Simulation summary

ScGeSe3 in Cmc2_1, biaxially strained by +1% in the (010) plane
functional: rVV10
lowest zone-center optical phonon frequency (negative if imaginary): 29.82 cm⁻¹